Computed values

LaBiO2Te (Cmcm), (131) surface
functional: r²SCAN+rVV10
E_surf: 0.77 J/m²